crystal, symmetry, theory, mean Sr Bader volume [Å3], mean Pt Bader volume [Å3], mean Al Bader volume [Å3]
SrPt2Al2, P4/nmm, r²SCAN, 17.6, 32.7, 7.9